Computed values

compound  space group  method  remark  result
Pb2Mn5O12  C2/m  r²SCAN+U+rVV10  -  unit cell volume 496.7 Å³; number of formula units Z 2
HfSbTe  P4/nmm  DFT (r2SCAN)  -  volume of the unit cell 150.8 Å³; number of atoms in the cell 6
MnPtSb  P4_2/mmc  MACE-MPA-0 (machine-learned potential)  -  cell volume V 123.6 Å³; number of atoms in the cell 6
TiZrCGe  P-6m2  hybrid DFT (HSE06)  -  unit cell volume (8 atoms) 117.8 Å³
Tl2SiSe3  P-1  r²SCAN+rVV10  -  volume of the conventional unit cell 342.5 Å³; number of formula units Z 2
Cs2CuBrCl6  I4/mmm  r²SCAN+rVV10  -  unit cell volume 587.2 Å³; number of atoms in the cell 20; volume per atom 29.36 Å³
ZrO2  Pnma  DFT (PBEsol)  -  volume of the unit cell (Z = 4) 251.6 Å³; volume per atom 20.96 Å³
NaCl-type tin selenide  -  DFT (PBE)  -  cell volume (Z = 4) 226.1 Å³
MoF3 (molybdenum trifluoride)  R-3c  DFT (r2SCAN)  -  cell volume (hexagonal axes, 24 atoms) 337.4 Å³
K2ZnZrSe4  F-43m  DFT (PBE)  -  cell volume V (Z = 4) 1430 Å³; volume per atom 44.70 Å³
KNbS3  Amm2  PET-OMAD-S (machine-learned potential)  -  unit cell volume (10 atoms) 230.2 Å³; volume per atom 23.02 Å³
Pt2Si2SO5  Cm  rVV10  -  volume of the conventional unit cell 293.0 Å³; number of formula units Z 2
Pd4Au4Ge  I4/mmm  DFT (r2SCAN)  -  conventional cell volume (18 atoms) 292.1 Å³
Cd4Te3S  I-42m  DFT (r2SCAN)  -  cell volume 521.3 Å³; number of formula units Z 2; volume per atom 32.58 Å³
Ba6BiB3S12  P2_1/c  LAK  -  unit cell volume 2372 Å³; number of atoms in the cell 88
Fe4Pd3  I4/mmm  DFT (PBEsol)  -  volume of the unit cell (Z = 2) 181.3 Å³
CaIn2O4  R-3m  DFT (r2SCAN)  -  cell volume (hexagonal axes, Z = 3) 310.4 Å³
La2SeO5  Aem2  SevenNet-l3i5+D3(BJ) (machine-learned potential)  -  unit cell volume (Z = 8) 1065 Å³
tetragonal SrTiO3  I4/mcm  DFT (PBEsol)  -  unit cell volume (20 atoms) 235.1 Å³
RbHf4N5  P63mc  DFT (r2SCAN)  -  unit cell volume 265.4 Å³; number of formula units Z 2
KNbTe2  P6_3/mmc  r²SCAN+rVV10  -  volume of the conventional unit cell 223.3 Å³; number of atoms in the cell 8; volume per atom 27.91 Å³
TiO2  Ibam  r²SCAN-L  doubtful: it relaxed to a cell whose proportions differ from the given one's by over 8%  unit-cell volume (Z = 12) 612.1 Å³; volume per atom 17.00 Å³
YMn2Si2  I4/mmm  DFT (r2SCAN)  -  unit cell volume 158.0 Å³; number of atoms in the cell 10
Y3FeCu  P6_3/m  DFT (PBEsol)  -  unit cell volume (10 atoms) 220.1 Å³
SrCaMg4Ag8  P4/mmm  DFT (r2SCAN)  -  unit cell volume 290.8 Å³; number of formula units Z 1; volume per atom 20.77 Å³
RbCu2S2  Pnnm  rev-vdW-DF2  -  unit cell volume 249.2 Å³; number of atoms in the cell 10
Al2PAs  P-4m2  DFT (PBEsol)  -  cell volume (8 atoms) 173.0 Å³
Ag16OsTa15O48  R-3  DFT (r2SCAN)  -  conventional cell volume (hexagonal axes) 2897 Å³; number of atoms in the cell 240
monoclinic lithium zirconate  -  AM05  -  volume of the conventional unit cell (Z = 4) 242.1 Å³
Ca2Rh2Zn15  R-3m  DFT (r2SCAN)  -  cell volume V (hexagonal axes) 890.3 Å³; number of formula units Z 3
Li2Cd2S3  R-3m  HSE06+D3  -  cell volume V (hexagonal axes, 21 atoms) 359.5 Å³
Ta2Mo3N2  I4/mmm  DFT (r2SCAN)  -  volume of the unit cell (Z = 2) 179.9 Å³